Hg3OCl4 [P2_13, cubic] by r2SCAN meta-GGA → rms vibrational amplitude of mercury along a single axis at T = 0 K 0.043 Å, rms vibrational amplitude of oxygen along a single axis at T = 0 K 0.067 Å, rms vibrational amplitude of chlorine along a single axis at T = 0 K 0.069 Å
K3I2Br [P-3m1, trigonal] by r²SCAN+rVV10 → rms vibrational amplitude of potassium along a single axis at T = 0 K 0.068 Å, rms vibrational amplitude of iodine along a single axis at T = 0 K 0.052 Å, rms vibrational amplitude of bromine along a single axis at T = 0 K 0.058 Å
ZnInON [Pca2_1, orthorhombic] by r2SCAN meta-GGA → rms vibrational amplitude of zinc along a single axis at T = 0 K 0.042 Å, rms vibrational amplitude of indium along a single axis at T = 0 K 0.035 Å, rms vibrational amplitude of oxygen along a single axis at T = 0 K 0.054 Å, rms vibrational amplitude of nitrogen along a single axis at T = 0 K 0.053 Å
Ag2InAlO4 [P-3m1] by r2SCAN meta-GGA → rms vibrational amplitude of silver along a single axis at T = 0 K 0.041 Å, rms vibrational amplitude of indium along a single axis at T = 0 K 0.033 Å, rms vibrational amplitude of aluminum along a single axis at T = 0 K 0.047 Å, rms vibrational amplitude of oxygen along a single axis at T = 0 K 0.053 Å
Na2Zn(PO4)(OH) [P2_1/c, monoclinic] by r2SCAN meta-GGA → rms vibrational amplitude of sodium along a single axis at T = 0 K 0.069 Å, rms vibrational amplitude of zinc along a single axis at T = 0 K 0.045 Å, rms vibrational amplitude of hydrogen along a single axis at T = 0 K 0.127 Å, rms vibrational amplitude of phosphorus along a single axis at T = 0 K 0.044 Å, rms vibrational amplitude of oxygen along a single axis at T = 0 K 0.064 Å
MgNiP2O7 [C2, monoclinic] by r²SCAN+U → rms vibrational amplitude of magnesium along a single axis at T = 0 K 0.054 Å, rms vibrational amplitude of nickel along a single axis at T = 0 K 0.042 Å, rms vibrational amplitude of phosphorus along a single axis at T = 0 K 0.039 Å, rms vibrational amplitude of oxygen along a single axis at T = 0 K 0.059 Å
SmBO3 [P-1] by r2SCAN meta-GGA → rms vibrational amplitude of samarium along a single axis at T = 0 K 0.031 Å, rms vibrational amplitude of boron along a single axis at T = 0 K 0.052 Å, rms vibrational amplitude of oxygen along a single axis at T = 0 K 0.058 Å
lanthanum indate [P6_3cm, hexagonal] by r2SCAN meta-GGA → rms vibrational amplitude of lanthanum along a single axis at T = 0 K 0.033 Å, rms vibrational amplitude of indium along a single axis at T = 0 K 0.034 Å, rms vibrational amplitude of oxygen along a single axis at T = 0 K 0.057 Å
Sr3Ge2P4 [P21/c] by r²SCAN+rVV10 → rms vibrational amplitude of strontium along a single axis at T = 0 K 0.044 Å, rms vibrational amplitude of germanium along a single axis at T = 0 K 0.041 Å, rms vibrational amplitude of phosphorus along a single axis at T = 0 K 0.051 Å
B-type lutetium oxide by r2SCAN meta-GGA → rms vibrational amplitude of lutetium along a single axis at T = 0 K 0.030 Å, rms vibrational amplitude of oxygen along a single axis at T = 0 K 0.054 Å
BaMn2O4(O2)2 [Fddd] by r2SCAN meta-GGA → rms vibrational amplitude of barium along a single axis at T = 0 K 0.041 Å, rms vibrational amplitude of manganese along a single axis at T = 0 K 0.041 Å, rms vibrational amplitude of oxygen along a single axis at T = 0 K 0.062 Å
Mg2ZnSb2 [P3m1] by r2SCAN meta-GGA → rms vibrational amplitude of magnesium along a single axis at T = 0 K 0.069 Å, rms vibrational amplitude of zinc along a single axis at T = 0 K 0.054 Å, rms vibrational amplitude of antimony along a single axis at T = 0 K 0.044 Å
C10H6CoN6NaO8 [P-1, triclinic] by r²SCAN+rVV10 → rms vibrational amplitude of sodium along a single axis at T = 0 K 0.068 Å, rms vibrational amplitude of cobalt along a single axis at T = 0 K 0.041 Å, rms vibrational amplitude of carbon along a single axis at T = 0 K 0.063 Å, rms vibrational amplitude of oxygen along a single axis at T = 0 K 0.072 Å, rms vibrational amplitude of nitrogen along a single axis at T = 0 K 0.060 Å, rms vibrational amplitude of hydrogen along a single axis at T = 0 K 0.135 Å
YMn2Ge2 [I4/mmm, tetragonal] by r2SCAN meta-GGA → rms vibrational amplitude of yttrium along a single axis at T = 0 K 0.041 Å, rms vibrational amplitude of manganese along a single axis at T = 0 K 0.044 Å, rms vibrational amplitude of germanium along a single axis at T = 0 K 0.041 Å
L12 TaIr3 by r2SCAN meta-GGA → rms vibrational amplitude of tantalum along a single axis at T = 0 K 0.026 Å, rms vibrational amplitude of iridium along a single axis at T = 0 K 0.025 Å
double perovskite Ba2TmRuO6 by r2SCAN meta-GGA → rms vibrational amplitude of barium along a single axis at T = 0 K 0.036 Å, rms vibrational amplitude of thulium along a single axis at T = 0 K 0.028 Å, rms vibrational amplitude of ruthenium along a single axis at T = 0 K 0.028 Å, rms vibrational amplitude of oxygen along a single axis at T = 0 K 0.060 Å
ruthenium disulfide [Pnnm, orthorhombic] by r2SCAN meta-GGA → rms vibrational amplitude of ruthenium along a single axis at T = 0 K 0.029 Å, rms vibrational amplitude of sulfur along a single axis at T = 0 K 0.041 Å
copper(II) tetrachloroaluminate [P2_1/c, monoclinic] by r²SCAN+rVV10 → rms vibrational amplitude of copper along a single axis at T = 0 K 0.057 Å, rms vibrational amplitude of aluminum along a single axis at T = 0 K 0.060 Å, rms vibrational amplitude of chlorine along a single axis at T = 0 K 0.068 Å
TaRu3 [Pm-3m, cubic] by r2SCAN meta-GGA → rms vibrational amplitude of tantalum along a single axis at T = 0 K 0.030 Å, rms vibrational amplitude of ruthenium along a single axis at T = 0 K 0.033 Å
Zr2Se [Pnnm, orthorhombic] by r2SCAN meta-GGA → rms vibrational amplitude of zirconium along a single axis at T = 0 K 0.036 Å, rms vibrational amplitude of selenium along a single axis at T = 0 K 0.037 Å
rhodium monoarsenide [Pnma, orthorhombic] by r2SCAN meta-GGA → rms vibrational amplitude of rhodium along a single axis at T = 0 K 0.037 Å, rms vibrational amplitude of arsenic along a single axis at T = 0 K 0.037 Å
V4AlC3 MAX phase [P63/mmc] by r2SCAN meta-GGA → rms vibrational amplitude of vanadium along a single axis at T = 0 K 0.035 Å, rms vibrational amplitude of aluminum along a single axis at T = 0 K 0.050 Å, rms vibrational amplitude of carbon along a single axis at T = 0 K 0.049 Å
Pb2ZrTiO6 [P4mm] by r2SCAN meta-GGA → rms vibrational amplitude of lead along a single axis at T = 0 K 0.038 Å, rms vibrational amplitude of zirconium along a single axis at T = 0 K 0.033 Å, rms vibrational amplitude of titanium along a single axis at T = 0 K 0.039 Å, rms vibrational amplitude of oxygen along a single axis at T = 0 K 0.063 Å
Hf6N [P-31m] by r2SCAN meta-GGA → rms vibrational amplitude of hafnium along a single axis at T = 0 K 0.030 Å, rms vibrational amplitude of nitrogen along a single axis at T = 0 K 0.052 Å